Simulation summary

Calculations on CdLaCsTe3 (Cmcm) (+1.5% uniaxial strain along [100]) with HSE06 yield a longest Cd–neighbour distance in the first coordination sphere of 2.925 Å and an average transverse strain of -0.419 %.